{"formula": "PtNi3", "sg": "C2/m", "xc": "DFT-PBE", "unit cell volume (16 atoms) [Å³]": 195.4}
{"formula": "ZrRu₃B", "sg": "Pm-3m", "xc": "DFT (r2SCAN)", "volume of the conventional unit cell [Å³]": 69.10, "number of atoms in the cell": 5}
{"formula": "CaPtSi₃", "sg": "I4mm", "xc": "optB86b-vdW", "unit cell volume [Å³]": 176.9, "number of formula units Z": 2, "volume per atom [Å³]": 17.69}
{"formula": "MgZn₃O₄", "sg": "P3m1", "xc": "DFT-PBEsol", "volume of the unit cell [Å³]": 94.45, "number of formula units Z": 1, "volume per atom [Å³]": 11.81}
{"formula": "Li₂CaOS", "sg": "P4/mmm", "xc": "hybrid DFT (HSE06)", "volume of the unit cell (Z = 1) [Å³]": 72.41}
{"formula": "PdAg₄Zn₄", "sg": "I4/mmm", "xc": "r2SCAN+D3(BJ)-ATM+SOC", "volume of the unit cell (Z = 2) [Å³]": 274.8, "volume per atom [Å³]": 15.27}
{"formula": "RbClF", "sg": "I4/mmm", "xc": "DFT (r2SCAN)", "cell volume V (12 atoms) [Å³]": 295.8, "volume per atom [Å³]": 24.65}
{"formula": "V3Ga2N", "sg": "P4132", "xc": "DFT (r2SCAN)", "unit-cell volume [Å³]": 282.0, "number of atoms in the cell": 24, "volume per atom [Å³]": 11.75}
{"formula": "In3Ag2Co2Sb3", "sg": "P3m1", "xc": "PET-OMAD-S (machine-learned potential)", "conventional cell volume (10 atoms) [Å³]": 207.1, "volume per atom [Å³]": 20.71}
{"formula": "GeSi₂N₄", "sg": "Pm", "xc": "GFN1-xTB (tight binding)", "unit cell volume [Å³]": 165.1, "number of atoms in the cell": 14}
{"formula": "Li5Mg2Cu4Ge4", "sg": "F-43m", "xc": "r2SCAN+rVV10", "cell volume V (Z = 8) [Å³]": 1680}
{"formula": "ZrTiZn₁₀", "sg": "C2/m", "xc": "SOGGA", "conventional cell volume [Å³]": 351.5, "number of formula units Z": 2}